Computed values

Within PBE, Au₃Fe (C2/m, #12) (remark: another spin order may be lower) is found to have a net magnetisation of 3.06 μB per formula unit.
Ta₂Te₅ (P6₃/mmc, #194) was studied in r2SCAN+rVV10 (remark: the magnetic order is undecided), where its magnetic moment equals 0.97 μB per formula unit.
Within r²SCAN, Li4MnCrN4 (Pmmn) is found to have a magnetic moment per formula unit of 0.00 μB.
Fe₂O(BO₃) warwickite (P2₁/c, #14) was studied in r2SCAN+U+rVV10, where its total spin moment equals 0.00 μB per formula unit.